Q: What does HSE06 give for Mg on Ga's site in zinc-blende GaAs (F-43m)?
A: The (0/−) level relative to the valence band maximum is 0.03 eV and the (0/−) level's depth below the conduction band minimum is 1.32 eV.
When GaAs (F-43m) is measured, the defect level above the valence band is 0.03 eV (for Mg, shallow acceptor) and the defect level above the valence band is 28.7 meV (for Mg, shallow acceptor ground state, low temperature, photoconductivity).

Task: estimate the HSE06 result for Hf at the Ta position in monoclinic RbTaO3 (C2/m) (4h site at (0, 0.19, 0.5)).
Answer: (0/−) level relative to the valence band maximum 0.80 eV and (0/−) level's depth below the conduction band minimum 4.33 eV

Q: What does DD-RSH-CAM give for N at the O position in MgScGaO4 (Imma) (8i site at (0.24, 0.25, 0.0))?
A: The (+/0) level relative to the valence band maximum is 2.55 eV, the (+/0) level's depth below the conduction band minimum is 3.88 eV, the (0/−) level relative to the valence band maximum is 3.57 eV and the (0/−) level's depth below the conduction band minimum is 2.86 eV.

Task: estimate the HSE06 result for Sr at the Hf position complexed with Ti at the Hf position in HfZrO4 (Pc) (ordered mixed crystal).
Answer: (2−/3−) level relative to the valence band maximum 4.23 eV, (2−/3−) level's depth below the conduction band minimum 1.35 eV, (3−/4−) level relative to the valence band maximum 5.33 eV and (3−/4−) level's depth below the conduction band minimum 0.25 eV